Computed values

r2SCAN meta-GGA gives trigonal RuMnTlO₆ (space group P312) an EFG tensor eigenvalue Vzz for Ru of 1.90 ×10²¹ V/m², a η of the EFG at Ru of 0.90, an absolute value of the nuclear quadrupole coupling constant of ruthenium of 21.1 MHz, a highest Ru NQR frequency of 5.68 MHz, an EFG tensor eigenvalue Vzz for O of -7.77 ×10²¹ V/m² and a η of the EFG at O of 0.45.